According to HSE06+D3(BJ), monoclinic C4H10F4GeS2 in P21/c, No. 14 (at p = 6 GPa) has a calculated band gap of 6.1 eV.
At the DFT (r2SCAN) level, CrRh7 in Fm-3m shows a field gradient Vzz (Cr) of 0.00 ×10²¹ V/m².
At the DFT (r2SCAN) level, Ba2Au5Al in I4mm shows a calculated band gap with spin-orbit coupling of 0.00 eV.
According to DFT (LDA), orthorhombic Cd2Zn2SSe3 in Amm2, No. 38 has a hole mass (harmonic mean over directions) of 0.165 m_e and a highest zone-centre vibration of the computed cell of 292.0 cm⁻¹.